Computed values

At the rVV10 level, 2H-TaS2 (+3% [1-100] uniaxial strain) shows a min. optical phonon freq. at Γ (imag. as negative) of 24.40 1/cm.